DFT results

| crystal | space group | method | remark | magnetic moment [μB/formula unit] |
|---|---|---|---|---|
| Ru₆CuIr₂Co₆ | Cm, #8 | PBEsol | not the ground state | 6.45 |
| Ru2Pt2Ni5 | C2/m | r2SCAN-L | another spin order may be lower | 2.83 |
| Pb₃P₂S₈ | P2₁3, #198 | r2SCAN+rVV10 | - | 0.00 |
| BeFe2Si | Fm-3m | PBEsol | - | 1.06 |
| SrPtAs | P6̄m2, #187 | r2SCAN+rVV10 | - | 0.00 |
| CaPb₃Ru₄O₁₄ | R3̄m, #166 | r²SCAN | the magnetic order is undecided | 0.00 |
| Zr₂S | Pnnm, #58 | r2SCAN+rVV10 | - | 0.00 |
| Co₄InGe₃ | R3, #146 | r²SCAN | - | 3.04 |
| VMoBr₆ | R3̄, #148 | HSE06 | another spin order may be lower | 5.00 |
| CsCl-type TmAu | Pm3̄m, #221 | r²SCAN | 4f moments left out | 0.00 |
| Rh₂TlP₂ | I4/mmm, #139 | r2SCAN+rVV10 | - | 0.00 |
| (NH₄)₂Pb₂BiTe₃F₃ | R3m, #160 | optB86b-vdW | - | 0.00 |
| YbNi | Pnma | r²SCAN | the magnetic order is undecided | 0.00 |
| AgPtO₂ | Pmmm, #47 | r²SCAN | - | 0.00 |
| CaCuMg30O32 | P4/mmm | r2SCAN+U | - | 0.00 |
| CoTeSe | Pbca, #61 | r²SCAN | - | 1.00 |